Computed values

Task: estimate the r²SCAN result for K2CeNpN4 [P2/m].
Answer: sizes of spin moments (with spin-orbit coupling, Np) 0.98 μB

Task: estimate the r²SCAN result for ScPdAl [P-62m].
Answer: permittivity at 633 nm (ε1) -2.0 and permittivity at 633 nm (ε2) 26

Q: What does HSE give for ordered Cd0.125Zn0.875S [P3m1]?
A: The calculated smallest direct gap is 2.838 eV.

Q: What does r2SCAN shifted to the HSE06 gap give for K4U3O8(AsO4)2 [P21/c]?
A: The onset of direct absorption at 1 per μm is 4.03 eV, the calculated onset above band gap is 0.03 eV, the onset of direct absorption at 10 per μm is 4.47 eV, the direct absorption at 589 nm is 0.00 per μm and the efficiency of an ideal solar cell 0.5 μm thick by direct absorption is 0.0 %.